Pd2InAl (space group #123) by r²SCAN-L -> cell volume 64.48 Å³, number of formula units Z 1
LuPb2 (space group I4/mmm) by r2SCAN -> unit cell volume (6 atoms) 167.6 Å³, volume per atom 27.94 Å³
Hf3Ga3Al2 (space group Pmmm) by HSE06 -> volume of the unit cell (8 atoms) 142.8 Å³
CaP3 (space group C2/m) by AM05 -> cell volume (16 atoms) 318.8 Å³
ZrPd5Zn (space group #123) by SG4 -> cell volume 110.8 Å³, number of formula units Z 1
CuTi2As3 (space group #115) by PET-OMat-S (machine-learned potential) -> volume of the conventional unit cell 97.86 Å³, number of formula units Z 1
K4CdP2 (space group R-3m) by LDA -> unit-cell volume (hexagonal axes, 21 atoms) 700.2 Å³
PdSe (palladium monoselenide) (space group #194) by PET-OMAD-S (machine-learned potential) -> unit-cell volume (Z = 2) 71.06 Å³, volume per atom 17.77 Å³
GaSi2Ge (space group #160) by r²SCAN+SOC -> conventional cell volume (hexagonal axes) 217.0 Å³, number of atoms in the cell 12
BeAu4O6 (space group #166) by SevenNet-l3i5 (machine-learned potential) -> volume of the unit cell (hexagonal axes) 508.9 Å³, number of atoms in the cell 33
TaMo2CuAl7 (space group #8) by PBE -> volume of the conventional unit cell 334.7 Å³, number of atoms in the cell 22
MgHgSe2 (space group #122) by r2SCAN -> unit cell volume 445.1 Å³, number of formula units Z 4
Ba2(CN2)F2 (space group #164) by HSE06 -> unit cell volume 141.4 Å³, number of atoms in the cell 7
half-Heusler YNiBi (space group F-43m) by r2SCAN -> conventional cell volume 268.3 Å³, number of formula units Z 4, volume per atom 22.36 Å³
Ag2Al2STe2Se (space group #5) by PBEsol -> cell volume (16 atoms) 411.5 Å³
Ga4Cl7 (space group #166) by r2SCAN -> unit cell volume (hexagonal axes) 1786 Å³, number of atoms in the cell 66, volume per atom 27.07 Å³
AgAlS2 (silver aluminum disulfide) (space group #156) by PET-OMat-S (machine-learned potential) -> unit-cell volume (Z = 1) 74.83 Å³
AgAs3 (space group #122) by r²SCAN+rVV10 -> unit-cell volume (Z = 4) 386.1 Å³
Co3Ag3Sb4 (space group #6) by r²SCAN+rVV10 -> conventional cell volume 1432 Å³, number of formula units Z 8
bcc metallic lead by r2SCAN -> unit cell volume 62.02 Å³, number of atoms in the cell 2, volume per atom 31.01 Å³
In2Si2TeS5 (space group #8) by SevenNet-l3i5+D3(BJ) (machine-learned potential) -> cell volume 459.7 Å³, number of formula units Z 2
Ti5CoSb2 (space group #140) by r2SCAN -> unit cell volume 553.9 Å³, number of formula units Z 4
Cu6MnWSe8 (space group #216) by r²SCAN+rVV10 -> conventional cell volume 1356 Å³, number of formula units Z 4
Ta4WRu (space group P4/mmm) by r2SCAN -> cell volume V (Z = 1) 101.2 Å³